Simulation summary

When SrRhSi in P4/nmm is calculated with BEEF-vdW, the density of states within about 0.2 eV of the Fermi level is 0.519 states/eV per atom.
When SrAgIn4 in Cmcm is calculated with r²SCAN, the shear modulus is 21.7 GPa, the Young's modulus is 56.5 GPa, the Poisson ratio is 0.30, the density is 7.00 g/cm³, the hydrostatic bulk modulus is 47.3 GPa and the universal anisotropy index is 0.63.